With DFT-LDA, we obtain for WMoS₄ (P-6m2) a cell volume of 101.2 Å³ and a number of formula units Z of 1.